Calculated properties

Pt5SnSi (P4/mmm); r2SCAN; real permittivity ε′ at 633 nm: -2.8; ε_2 at 633 nm: 29
Nb4SnSiC2 (P-6m2); r2SCAN; real permittivity ε′ at 633 nm: 3.2; ε_2 at 633 nm: 23
monoclinic intermetallic LaCoAl11 (C2/m, no. 12); r2SCAN; real permittivity ε′ at 633 nm: -19; ε_2 at 633 nm: 31
monoclinic intermetallic TiPt2Cu2 (C2/m, no. 12); r2SCAN; real permittivity ε′ at 633 nm: 4.9; ε_2 at 633 nm: 29
monoclinic Ni3PtSi4 (nickel platinum silicide) (Pm, no. 6); r2SCAN; real permittivity ε′ at 633 nm: 7.4; ε_2 at 633 nm: 19
LaCu2GaSn (P4/nmm); r2SCAN; real permittivity ε′ at 633 nm: -1.6; ε_2 at 633 nm: 14
hexagonal Ca3IrGa3Ge2 (calcium iridium gallium germanide) (P-62m, no. 189); r2SCAN; real permittivity ε′ at 633 nm: 7.6; ε_2 at 633 nm: 20
monoclinic intermetallic La4Ni2In5 (P2/m, no. 10); r2SCAN; real permittivity ε′ at 633 nm: -5.1; ε_2 at 633 nm: 17